Simulation summary

Task: estimate the DFT-r2SCAN result for cubic Mo3V (space group No. 225).
Answer: total magnetization per formula unit 0.00 μB

Q: What does r2SCAN+U give for cubic ThFeRa2O6 (space group No. 225)?
A: The total magnetization per formula unit is 4.0 μB.

Q: What does DFT-r2SCAN give for PaPt2Al (space group P63/mmc)?
A: The total magnetization per formula unit is 0.00 μB.

Q: What does DFT-r2SCAN give for tetragonal AlCoFe6 (space group No. 123)?
A: The total magnetization per formula unit is 17.47 μB.

Task: estimate the DFT-HSE06 result for orthorhombic ZnGeP2 (space group No. 26).
Answer: total magnetization per formula unit 0.00 μB

Task: estimate the AM05 result for tetragonal V5Si3 (space group No. 140).
Answer: total magnetization per formula unit 0.00 μB

Task: estimate the r2SCAN+rVV10 result for BaBiO2I (space group P4/nmm).
Answer: total magnetization per formula unit 0.00 μB

Q: What does r2SCAN+rVV10 give for Zr2CrFe3 (space group R-3m) (remark: not the ground state)?
A: The total magnetization per formula unit is 6.18 μB.